Computed values

r²SCAN+rVV10 gives rhombohedral Ta4MoOSe9 (R3m) a total magnetic moment per atom of 0.09 μB/atom. HSEsol gives orthorhombic Na2CuBr4 (Cmmm) a total magnetic moment per atom of 0.14 μB/atom. GGA-PBEsol gives monoclinic Y6AlCr2N3 (C2/m) (remark: not the ground state) a total magnetic moment per atom of 0.65 μB/atom. HSE06 hybrid DFT gives hexagonal K2Pd3Te4 (P6_222) a total magnetic moment per atom of 0.00 μB/atom. HSE06 hybrid DFT gives orthorhombic HfO2 (Pbcn) a total magnetic moment per atom of 0.00 μB/atom. HSE06 hybrid DFT gives a (001) film of Ti2MoGe2Si4 (about 13 Å thick (on the ordered crystal's own axes), with Sn for the outermost Si) a total magnetic moment per atom of 0.18 μB/atom. r²SCAN+rVV10 predicts that monoclinic Tl2NpI2Cl4 (C2/m) has a total magnetic moment per atom of 0.33 μB/atom. HSE06 hybrid DFT predicts that tetragonal K2Mg2AsP (P4mm) has a total magnetic moment per atom of 0.00 μB/atom. GGA-PBEsol predicts that orthorhombic Hf4Fe4Cu2Rh2AlIn3 (Fmm2) (remark: not the ground state) has a total magnetic moment per atom of 0.09 μB/atom. AM05 gives tetragonal NpRh2Ge2 (I4/mmm) (biaxially strained by +1.5% in the (110) plane) a total magnetic moment per atom of 0.83 μB/atom. PBEsol+SOC predicts that NiTa2F12 (P-1) has a total magnetic moment per atom of 0.13 μB/atom. r²SCAN+rVV10 gives InGeTe3 (R-3) a total magnetic moment per atom of 0.00 μB/atom. optB86b-vdW gives CaMn2O4 (Pbcm) (remark: in its own antiferromagnetic order) a total magnetic moment per atom of 0.00 μB/atom. r2SCAN meta-GGA predicts that tetragonal Y5Sb4 (I4/m) has a total magnetic moment per atom of 0.00 μB/atom. r2SCAN meta-GGA gives orthorhombic MnFeAl12 (Amm2) a total magnetic moment per atom of 0.00 μB/atom. GGA-PBEsol gives cubic La2FeScSe6 (Fm-3m) (remark: doubtful) a total magnetic moment per atom of 0.09 μB/atom. r²SCAN+rVV10 predicts that rhombohedral Tl4CeY3Se8 (R-3m) has a total magnetic moment per atom of 0.06 μB/atom. r2SCAN meta-GGA predicts that trigonal Am2O2Cl (P-3m1) has a total magnetic moment per atom of 2.60 μB/atom. r2SCAN meta-GGA gives orthorhombic CrPd6Cu5 (Cmmm) a total magnetic moment per atom of 0.00 μB/atom. GGA-PBEsol gives trigonal Ir2Ni (P-3m1) a total magnetic moment per atom of 0.03 μB/atom. HSE06+D3 predicts that rhombohedral LuAlTe3 (R3m) has a total magnetic moment per atom of 0.00 μB/atom. r2SCAN meta-GGA gives ZrRh3Au2 (R3m) a total magnetic moment per atom of 0.00 μB/atom. r²SCAN+rVV10 predicts that orthorhombic KPu2Cl7 (Cmmm) has a total magnetic moment per atom of 0.00 μB/atom. r2SCAN meta-GGA gives Ba2MoN2 (P-1) a total magnetic moment per atom of 0.00 μB/atom.